{"compound": "MgCd4O5", "space_group": "I-4", "system": "-2.25% uniaxial strain along [001], other dimensions held", "method": "GGA-PBEsol", "remark": "without LO-TO splitting", "ω_max(Γ) [cm-1]": 529}
{"compound": "YPtAl6", "space_group": "P4/mmm, tetragonal", "method": "r²SCAN", "mean atomic volume [Å³/atom]": 18.8}
{"compound": "Ba3Cu2O5", "space_group": "Cm", "method": "r²SCAN", "mean atomic volume [Å³/atom]": 17.4}
{"compound": "La2YBiTe2", "space_group": "Imm2, orthorhombic", "system": "-1.2% axial strain in the [001] direction", "method": "HSE", "calculated E_gap [eV]": 0.00}
{"compound": "interface of CaSnO3 with Ag0.5K0.5TaO3 (substrate: CaSnO3(001))", "method": "a dielectric-dependent hybrid with spin–orbit coupling", "remark": "this method failed a lab check: barrier for electrons", "electron barrier from CaSnO3 into Ag0.5K0.5TaO3 [eV]": -0.515}
{"compound": "BaSc2F8", "space_group": "C2/m, monoclinic", "system": "mobile holes (h⁺)", "method": "r2SCAN with spin–orbit coupling", "remark": "The holes are so heavy that they may hop rather than move in bands, which the calculation assumes", "Seebeck coefficient at 600 K and a carrier concentration of 1e+18 cm⁻³ [uV/K]": 835, "Seebeck coefficient at 600 K and a carrier concentration of 1e+19 cm⁻³ [uV/K]": 637, "Seebeck coefficient at 600 K and a carrier concentration of 1e+20 cm⁻³ [uV/K]": 438, "Seebeck coefficient at 600 K and a carrier concentration of 1e+21 cm⁻³ [uV/K]": 235}
{"compound": "CoNb4S8", "space_group": "P63/mmc", "method": "r²SCAN", "mass per unit volume [g/cc]": 4.91, "energy above the convex hull of competing phases [meV atom⁻¹]": -5, "atomisation energy per atom [eV/atom]": 5.37, "total DOS at the Fermi energy [per eV per atom]": 0.32}
{"compound": "ordered GeTe0.25Se0.75", "space_group": "Pmn2_1, orthorhombic", "system": "(110) surface plane, terminated by GeSe over Ge and, on the other side, terminated by Se over Ge", "method": "r2SCAN+rVV10", "averaged surface energy E_surf [J m⁻²]": 0.31, "tensile surface stress averaged over both faces and all in-plane directions [N/m]": 0.2}
{"compound": "Co4GaS8", "space_group": "F-43m", "method": "HSE", "calculated E_gap [eV]": 0.00}
{"compound": "CeIrH4", "space_group": "C2/c, monoclinic", "method": "r2SCAN shifted to the HSE06 gap", "refractive index in the long-wavelength limit": 2.70, "electronic part of the relative permittivity (εel)": 7.29, "refractive index at 589 nm": 2.89, "static electronic birefringence": 0.227, "optical anisotropy Δn (589 nm)": 0.305, "E_onset (direct absorption, α = 1/μm) [eV]": 2.30}
{"compound": "AcSbF8", "space_group": "P21/m", "method": "r²SCAN", "E(VB) − E(VB−1) [eV]": 0.00}
{"compound": "Ho4FeGa12", "space_group": "Im-3m, cubic", "method": "r²SCAN", "bulk elastic modulus [GPa]": 85}